Computed values

## Ba2Ni(BO3)2 [C2/m]
r2SCAN+U results
elastic constant C46: 15.5 GPa

## Ba3LaRhO6 [R-3c]
DFT-r2SCAN results
elastic constant C11: 155 GPa
elastic constant C12: 70.4 GPa
elastic constant C13: 66.5 GPa
elastic constant C33: 219 GPa
elastic constant C44: 50.6 GPa
elastic constant C14: 5.4 GPa

## Ca2RuF8 [C2/m]
DFT-r2SCAN results
elastic constant C44: 27.0 GPa
elastic constant C55: 53.6 GPa
elastic constant C66: 14.9 GPa
elastic constant C15: -6.4 GPa
elastic constant C25: 15.9 GPa
elastic constant C35: 3.8 GPa

## Nb6AuIn [Pm-3]
DFT-r2SCAN results
elastic constant C11: 294 GPa
elastic constant C12: 120 GPa
elastic constant C44: 31.1 GPa

## Cu6GaAl [Pmm2]
DFT-r2SCAN results
elastic constant C44: 38.6 GPa
elastic constant C55: 54.1 GPa
elastic constant C66: 54.4 GPa

## vanadium pentoxide [Pbam]
DFT-r2SCAN results
elastic constant C44: 40.8 GPa
elastic constant C55: 8.8 GPa
elastic constant C66: 42.6 GPa

## La2Pd6As3 [P-62m]
DFT-r2SCAN results
elastic constant C11: 172 GPa
elastic constant C12: 95.4 GPa
elastic constant C13: 90.0 GPa
elastic constant C33: 160 GPa
elastic constant C44: 41.8 GPa

## Nb2NiGe [P2_1/m]
DFT-r2SCAN results
elastic constant C44: 139 GPa
elastic constant C55: 65.9 GPa
elastic constant C66: 102 GPa
elastic constant C35: 32.8 GPa